Calculated properties

niobium monophosphide (NbP) in I41md was studied in r2SCAN, where its unit cell volume equals 127.5 Å³, its number of atoms in the cell equals 8 and its volume per atom equals 15.94 Å³.

CaMgGa2Al in I-4m2 was studied in MACE-MPA-0 (machine-learned potential), where its cell volume V equals 214.1 Å³ and its number of atoms in the cell equals 10.

K2LiIrCl6 in I4/m was studied in PBEsol, where its conventional cell volume (Z = 2) equals 455.0 Å³.

Sn2Ge5Si in P3m1 was studied in GFN1-xTB (tight binding), where its unit cell volume equals 206.9 Å³ and its number of formula units Z equals 1.

ZrO2 in P42/nmc was studied in PBEsol, where its volume of the conventional unit cell (Z = 2) equals 66.59 Å³.

Within EAM (force field), B2 CoFe is found to have a cell volume V of 22.75 Å³ and a number of formula units Z of 1.

Within MS-B86bl, MgGaP in P4/nmm is found to have a unit cell volume (Z = 2) of 117.7 Å³.

TiRuGe in Ima2 was studied in r2SCAN, where its cell volume V (Z = 12) equals 533.5 Å³ and its volume per atom equals 14.82 Å³.

Within HSE06, BaIn2O4 in I41/amd is found to have a unit cell volume (Z = 4) of 447.0 Å³.

Within SOGGA, Rh2CdAu3Zn6 in I4mm is found to have a unit cell volume (24 atoms) of 352.1 Å³ and a volume per atom of 14.67 Å³.

beryllium monoxide (BeO) in I4/m was studied in PBEsol, where its unit cell volume equals 127.3 Å³ and its number of formula units Z equals 8.

Within r2SCAN, BaVAg6 in P4/nmm is found to have a unit cell volume (Z = 10) of 1711 Å³ and a volume per atom of 21.39 Å³.

Within r2SCAN, Pd3PtIn4 in Im-3m is found to have a unit-cell volume of 280.0 Å³ and a number of formula units Z of 2.

Within HSE06, TaNb2 in Cmmm is found to have a unit cell volume of 215.1 Å³ and a number of atoms in the cell of 12.

BaSrHgP2 in Cmc21 was studied in r2SCAN, where its volume of the conventional unit cell (20 atoms) equals 572.3 Å³ and its volume per atom equals 28.61 Å³.

Within MACE-MPA-0 (machine-learned potential), NiSn2 in I4/mcm is found to have a volume of the conventional unit cell of 232.8 Å³ and a number of formula units Z of 4.

Within PBEsol, Na2AuCoO4 in Cm (remark: doubtful: it relaxed to a cell whose proportions differ from the given one's by over 8%) is found to have a cell volume of 223.9 Å³ and a number of formula units Z of 2.

Within r2SCAN+rVV10, C3H8Cl4N2O2W in P21/c is found to have a unit-cell volume of 1028 Å³, a number of formula units Z of 4 and a volume per atom of 12.85 Å³.

Within LDA, lanthanum orthoniobate (LaNbO4) in P-4m2 is found to have a cell volume of 72.10 Å³, a number of atoms in the cell of 6 and a volume per atom of 12.02 Å³.

Within r2SCAN, Dy7AlS5 in C2/m is found to have a volume of the conventional unit cell of 1198 Å³ and a number of atoms in the cell of 52.

Within PBEsol, Ga6N5P in P31m is found to have a unit cell volume of 150.9 Å³ and a number of atoms in the cell of 12.

Within SevenNet-l3i5 (machine-learned potential), RbMg4Bi3 in P4/mmm is found to have a volume of the conventional unit cell of 269.2 Å³ and a number of atoms in the cell of 8.

Within CHGNet 0.3.0+D3(BJ) (machine-learned potential), Sr3Al3Si2SbO14 in P321 is found to have a volume of the unit cell of 294.1 Å³ and a number of formula units Z of 1.

Within SevenNet-0+D3(BJ) (machine-learned potential), In2AlGaPAs3 in Cm is found to have a unit cell volume of 395.3 Å³, a number of formula units Z of 2 and a volume per atom of 24.71 Å³.